r2SCAN gives monoclinic Pd$_4$InSn (C2/m) an energy above the ground-state hull of 77 meV per atom, a cohesive energy of 4.15 eV per atom, a density of states at the Fermi energy of 0.37 per eV per atom, a band-structure Sommerfeld coefficient γ$_{band}$ of 5.28 mJ/(mol K²), a crystal density of 10.98 g/cm^3 and a formation energy E$_f$ calculated with spin–orbit coupling (SOC) of -0.465 eV per atom. PBEsol+DMFT gives Sc3Zr2TiCo6 (Cmmm) (-2.4% biaxial strain in the (001) plane) a Sommerfeld constant of 46.55 mJ/(mol K²). r2SCAN predicts that YNiAl4Ge2 (R-3m) has an entropy of lattice vibrations at 50 K of 12.0 J/(mol K), an entropy of lattice vibrations at 100 K of 55.2 J/(mol K), an entropy of lattice vibrations at 200 K of 146.4 J/(mol K), an entropy of lattice vibrations at 298 K of 214.4 J/(mol K), an entropy of lattice vibrations at 600 K of 346.4 J/(mol K) and an entropy of lattice vibrations at 1000 K of 447.2 J/(mol K). r2SCAN predicts that tetragonal SrRh$_2$Zn$_9$ (I4$_1$/amd) has an energy above the ground-state hull of 5 meV per atom, a cohesive energy of 2.50 eV per atom, a density of states at the Fermi energy of 0.41 per eV per atom, a band-structure Sommerfeld coefficient γ$_{band}$ of 11.5 mJ/(mol K²) and a crystal density of 7.63 g/cm^3. r2SCAN gives amorphous W55Mo45 (remark: a learned potential made the glass; some cells are partly ordered) a vibrational entropy (300 K) of 4.31 k_B per atom and a zero point energy E$_{ZP}$ of 28.2 meV per atom. PBEsol+DMFT gives trigonal Nb$_2$V$_2$CN$_3$ (P3m1) a Sommerfeld constant of 8.384 mJ/(mol K²). When Li2O2 (P63/mmc) is measured, the heat capacity is 70.67 J/(mol K) (298 K). r2SCAN gives hexagonal lithium peroxide (Li2O2) a molar heat capacity at constant volume at 50 K of 3.2 J/(mol K), a molar heat capacity at constant volume at 100 K of 20.4 J/(mol K), a molar heat capacity at constant volume at 200 K of 54.4 J/(mol K), a molar heat capacity at constant volume at 298 K of 72.8 J/(mol K), a molar heat capacity at constant volume at 600 K of 91.2 J/(mol K) and a molar heat capacity at constant volume at 1000 K of 96.4 J/(mol K). r2SCAN+rVV10, harmonic, at constant volume predicts that monoclinic Rb$_2$TeS$_4$ (C2/m) has a constant-volume heat capacity at 298 K (r2SCAN, harmonic approximation) of 163.8 J/(mol K). In experiments on NbN (phase not stated), the Sommerfeld coefficient is 2.6 mJ/(mol K²) (low-temperature specific heat). PBEsol+DMFT gives hexagonal epsilon-niobium nitride (NbN) a Sommerfeld constant of 3.630 mJ/(mol K²). PBEsol, harmonic gives Mn2CoAl2B2 (Cmmm) an edge ratio ν$_{high}$/ν$_{low}$ of the lowest-frequency vibrational band gap calculated with PBEsol (1 if no gap opens) of 1.2, a PBEsol zero-point energy of 71.9 meV per atom, a harmonic lattice entropy at 298 K from PBEsol phonons of 112.7 J/(mol K) and a volumetric heat capacity at 298 K (PBEsol, harmonic approximation) of 3.24 MJ/(m³·K). r2SCAN, harmonic, at constant volume predicts that tetragonal SrMg$_4$Ge$_2$ (P4$_2$/mnm) has a constant-volume heat capacity at 298 K (r2SCAN, harmonic approximation) of 164.5 J/(mol K). r2SCAN+rVV10 predicts that glassy Zr$_{0.67}$Al$_{0.33}$O$_{1.835}$ (remark: a learned potential made the glass) has a vibrational entropy (300 K) of 2.04 k_B per atom and a zero point energy E$_{ZP}$ of 75.0 meV per atom.